First-principles data

V4Rh4Pt5 in I4/m was studied in DFT-r2SCAN, where its principal EFG component Vzz at the V site equals 0.56 ×10²¹ V/m², its V quadrupolar coupling constant CQ (absolute value) equals 0.710 MHz, its position of the highest-frequency peak in the vanadium NQR spectrum equals 0.152 MHz, its principal EFG component Vzz at the Rh site equals 3.25 ×10²¹ V/m² and its EFG asymmetry parameter η at the Rh site equals 0.87.

Within r2SCAN+rVV10, cubic K2SnBr6 in Fm-3m is found to have a principal EFG component Vzz at the K site of 0.00 ×10²¹ V/m², a principal EFG component Vzz at the Sn site of 0.00 ×10²¹ V/m², a principal EFG component Vzz at the Br site of 34.7 ×10²¹ V/m², an EFG asymmetry parameter η at the Br site of 0.00, a Br quadrupolar coupling constant CQ (absolute value) of 259 MHz and a position of the highest-frequency peak in the bromine NQR spectrum of 129 MHz.

Within DFT-r2SCAN, ScHfBi in I4/mmm, tetragonal is found to have a principal EFG component Vzz at the Sc site of -3.02 ×10²¹ V/m², an EFG asymmetry parameter η at the Sc site of 0.00, a Sc quadrupolar coupling constant CQ (absolute value) of 16.1 MHz, a position of the highest-frequency peak in the scandium NQR spectrum of 3.44 MHz, a principal EFG component Vzz at the Hf site of -14.1 ×10²¹ V/m² and an EFG asymmetry parameter η at the Hf site of 0.28.

Th2TlH4 in I4/mcm was studied in DFT-r2SCAN, where its principal EFG component Vzz at the H site equals 0.27 ×10²¹ V/m², its EFG asymmetry parameter η at the H site equals 0.17, its H quadrupolar coupling constant CQ (absolute value) equals 0.019 MHz and its position of the highest-frequency peak in the hydrogen NQR spectrum equals 0.015 MHz.

pyrochlore Gd2Zr2O7 was studied in DFT-r2SCAN, where its principal EFG component Vzz at the Gd site equals -19.6 ×10²¹ V/m², its EFG asymmetry parameter η at the Gd site equals 0.00, its Gd quadrupolar coupling constant CQ (absolute value) equals 602 MHz, its position of the highest-frequency peak in the gadolinium NQR spectrum equals 301 MHz, its principal EFG component Vzz at the Zr site equals 15.6 ×10²¹ V/m² and its EFG asymmetry parameter η at the Zr site equals 0.00.

Within r2SCAN+U+rVV10, Rb2WBr2Cl4 in I4/mmm, tetragonal is found to have a principal EFG component Vzz at the Br site of 26.5 ×10²¹ V/m², an EFG asymmetry parameter η at the Br site of 0.00, a Br quadrupolar coupling constant CQ (absolute value) of 198 MHz, a position of the highest-frequency peak in the bromine NQR spectrum of 99.0 MHz, a principal EFG component Vzz at the Cl site of 11.2 ×10²¹ V/m² and an EFG asymmetry parameter η at the Cl site of 0.48.

MnTeO2 in R-3m, rhombohedral was studied in r2SCAN+U, where its principal EFG component Vzz at the Mn site equals 2.28 ×10²¹ V/m², its EFG asymmetry parameter η at the Mn site equals 0.07, its Mn quadrupolar coupling constant CQ (absolute value) equals 18.2 MHz, its position of the highest-frequency peak in the manganese NQR spectrum equals 5.45 MHz, its principal EFG component Vzz at the Te site equals 44.5 ×10²¹ V/m² and its EFG asymmetry parameter η at the Te site equals 0.01.

Within DFT-r2SCAN, Nb2Mn3Ni in P63/mmc, hexagonal is found to have a principal EFG component Vzz at the Nb site of -1.27 ×10²¹ V/m², an EFG asymmetry parameter η at the Nb site of 0.04, a Nb quadrupolar coupling constant CQ (absolute value) of 9.83 MHz, a position of the highest-frequency peak in the niobium NQR spectrum of 1.64 MHz, a principal EFG component Vzz at the Mn site of -1.07 ×10²¹ V/m² and an EFG asymmetry parameter η at the Mn site of 0.86.

Within DFT-r2SCAN, Sc4Mg5Ni2 in P2/m is found to have a principal EFG component Vzz at the Ni site of 5.57 ×10²¹ V/m², an EFG asymmetry parameter η at the Ni site of 0.03, a Ni quadrupolar coupling constant CQ (absolute value) of 21.8 MHz and a position of the highest-frequency peak in the nickel NQR spectrum of 10.9 MHz.

Mg2CuAg5 in Pbam, orthorhombic was studied in DFT-r2SCAN, where its principal EFG component Vzz at the Mg site equals 0.07 ×10²¹ V/m², its EFG asymmetry parameter η at the Mg site equals 0.81, its Mg quadrupolar coupling constant CQ (absolute value) equals 0.353 MHz, its position of the highest-frequency peak in the magnesium NQR spectrum equals 0.096 MHz, its principal EFG component Vzz at the Cu site equals -1.38 ×10²¹ V/m² and its EFG asymmetry parameter η at the Cu site equals 0.33.

Tl2In2SnI6 in C2/m, monoclinic was studied in r2SCAN+rVV10, where its principal EFG component Vzz at the Tl site equals 2.55 ×10²¹ V/m², its EFG asymmetry parameter η at the Tl site equals 0.51, its principal EFG component Vzz at the In site equals 0.93 ×10²¹ V/m², its EFG asymmetry parameter η at the In site equals 0.09, its In quadrupolar coupling constant CQ (absolute value) equals 17.3 MHz and its position of the highest-frequency peak in the indium NQR spectrum equals 2.88 MHz.

Within r2SCAN+rVV10, C28H28Cl6Fe2N4O2S2 in P-1, triclinic is found to have a principal EFG component Vzz at the S site of 20.2 ×10²¹ V/m², an EFG asymmetry parameter η at the S site of 0.81, a S quadrupolar coupling constant CQ (absolute value) of 34.0 MHz and a position of the highest-frequency peak in the sulfur NQR spectrum of 18.8 MHz.